Within HSE06, Be2Tl2NaCsF8 in P3m1, #156 is found to have a cell volume V of 232.3 Å³ and a number of formula units Z of 1.
InAg2Au3 in P2/m, #10 was studied in PET-OMAD-S (machine-learned potential) (remark: doubtful), where its cell volume V equals 210.3 Å³, its number of formula units Z equals 2 and its volume per atom equals 17.52 Å³.
Nb2AsP in Pc, #7 was studied in CHGNet 0.3.0+D3(BJ) (machine-learned potential), where its cell volume V (8 atoms) equals 131.1 Å³.
Within r2SCANh, β-uranyl oxide in P2_1, #4 is found to have a cell volume V of 613.6 Å³, a number of formula units Z of 10 and a volume per atom of 15.34 Å³.
AlCaGe2 in P-3m1, #164 was studied in r2SCAN, where its cell volume V (8 atoms) equals 176.0 Å³.
Within rVV10, SnCl3Br in Pmn2_1, #31 is found to have a cell volume V (10 atoms) of 316.0 Å³.
AlNiTlF6 in P312, #149 was studied in SCAN+rVV10, where its cell volume V equals 134.5 Å³ and its number of formula units Z equals 1.
Within SevenNet-l3i5 (machine-learned potential), Hf3Zn5 in Pmmm is found to have a cell volume V (Z = 1) of 140.3 Å³ and a volume per atom of 17.54 Å³.
Within PBEsol, V3NbO8 in C222, #21 is found to have a cell volume V (24 atoms) of 270.9 Å³.
Within r2SCAN, Au2Cu2Mg6Ba in Amm2, #38 is found to have a cell volume V of 461.3 Å³ and a number of atoms in the cell of 22.
Within r2SCAN+rVV10, α-germanium monoselenide in Pnma, #62 is found to have a cell volume V of 189.2 Å³ and a number of atoms in the cell of 8.
Within r2SCAN, Na2Ni3Mn2Sn2O10 in P-1 is found to have a cell volume V (Z = 1) of 210.3 Å³ and a volume per atom of 11.07 Å³.
SiH2 in Cmcm, #63 was studied in HSE06, where its cell volume V (12 atoms) equals 224.8 Å³.
Within optB88-vdW, europium oxysulfate in C2/c, #15 is found to have a cell volume V of 454.3 Å³ and a number of formula units Z of 4.
Within PBE, Sn2TaBa3O9 in P4/mmm, #123 is found to have a cell volume V (15 atoms) of 224.9 Å³.
VP4 in C2/c was studied in PBEsol, where its cell volume V (20 atoms) equals 306.2 Å³.
RhSc6Te2 in P-62m, #189 was studied in PBEsol, where its cell volume V (9 atoms) equals 191.8 Å³.
Within r2SCAN, Al3Ga in P6_3/mmc, #194 is found to have a cell volume V of 130.5 Å³ and a number of formula units Z of 2.
rutile stannic oxide in P4_2/mnm, #136 was studied in SevenNet-l3i5 (machine-learned potential), where its cell volume V equals 75.66 Å³, its number of atoms in the cell equals 6 and its volume per atom equals 12.61 Å³.
Within r2SCAN, NiZrGeSi in Pmn2_1, #31 is found to have a cell volume V of 120.2 Å³ and a number of formula units Z of 2.
Cs2SnI6 in Fm-3m was studied in r2SCAN, where its cell volume V equals 1659 Å³, its number of formula units Z equals 4 and its volume per atom equals 46.08 Å³.
Ca2LiPSe in P4/mmm, #123 was studied in SCAN+rVV10, where its cell volume V equals 129.9 Å³ and its number of atoms in the cell equals 5.
Within r2SCAN, Co4V3NbSi4 in Pm, #6 is found to have a cell volume V of 145.7 Å³ and a number of formula units Z of 1.
Within r2SCAN+U, Ni4CuO5 in I4/mmm, #139 is found to have a cell volume V of 183.4 Å³, a number of atoms in the cell of 20 and a volume per atom of 9.170 Å³.
Within PBEsol, BeZn3S2Te2 in Amm2 is found to have a cell volume V (Z = 2) of 350.6 Å³.
Within PET-OMat-S (machine-learned potential), Au6In2SnSb in P-6m2 is found to have a cell volume V (10 atoms) of 228.2 Å³.
Within PBE, TaInS2 in P-6m2 is found to have a cell volume V (Z = 1) of 85.82 Å³.
InAl3P4S12Se4 in P1, #1 was studied in SevenNet-0+D3(BJ) (machine-learned potential), where its cell volume V equals 540.1 Å³, its number of formula units Z equals 1 and its volume per atom equals 22.50 Å³.
Au7In2Ga2 in C2/m was studied in PBEsol, where its cell volume V (22 atoms) equals 426.7 Å³.
Within Stillinger-Weber (force field), CdHgTe2 in P3m1 is found to have a cell volume V of 135.4 Å³ and a number of atoms in the cell of 4.
Within r2SCAN, Bi2NiO6 in P4_2/mnm, #136 (remark: doubtful) is found to have a cell volume V (18 atoms) of 225.8 Å³.
Within r2SCANh, Ag4Mg3TeO8 in R-3m is found to have a cell volume V (hexagonal axes) of 612.0 Å³, a number of formula units Z of 3 and a volume per atom of 12.75 Å³.